According to r2SCAN, La2ScSn2 [P4/mbm] has an energy above hull of 44 meV/atom, a cohesive energy of 4.50 eV/atom, a states at Fermi level of 0.56 per eV per atom, an unenhanced Sommerfeld coefficient of 6.60 mJ/(mol K²), a density of 6.09 g/cm³ and a formation energy with spin-orbit coupling of -0.823 eV/atom.

According to r²SCAN+rVV10, NiSe2I [C2/m] has an energy above hull of 45 meV/atom, a cohesive energy of 3.16 eV/atom, a states at Fermi level of 0.44 per eV per atom, an unenhanced Sommerfeld coefficient of 4.20 mJ/(mol K²), a density of 5.42 g/cm³ and a formation energy with spin-orbit coupling of -0.216 eV/atom.

According to r2SCAN, VNi2Al3 [P4/mmm] has an energy above hull of 22 meV/atom, a cohesive energy of 4.67 eV/atom, a states at Fermi level of 0.33 per eV per atom, an unenhanced Sommerfeld coefficient of 4.68 mJ/(mol K²) and a density of 5.43 g/cm³.

According to PBEsol+DMFT, the (100) face of TiPdAu2 [Pmmn] (film thickness 7.0 Å) has an electronic heat capacity coefficient γ of 11.288 mJ/(mol K²).